Calculated properties

TiGe<sub>2</sub>O<sub>6</sub> (P4<sub>2</sub>/mnm) by r²SCAN+rVV10 -> modulus of elasticity in shear 137 GPa, tensile modulus 349 GPa
Mn<sub>2</sub>FeSi (Pmmm) by r²SCAN -> imaginary dielectric function ε<sub>2</sub> (interband only) at 3 eV 15, imaginary dielectric function ε<sub>2</sub> (interband only) at 5 eV 8.9
FeRhPdMn (I-4m2), at 3 GPa by PBEsol -> lattice parameter a 3.838 Å, lattice constant c 7.046 Å, calculated density 10.24 g/cm3, nearest-neighbor distance averaged over all atoms 2.605 Å, shortest Pd nearest-neighbour distance 2.605 Å, longest Pd bond length in the first coordination shell 2.714 Å
ilmenite-type KSbO<sub>3</sub>, temperature: 600 K by r²SCAN -> median MFP of heat-carrying phonons 15 nm, median heat-carrier speed 3.1 km s⁻¹, median phonon lifetime (heat-carrying modes) 4.8 ps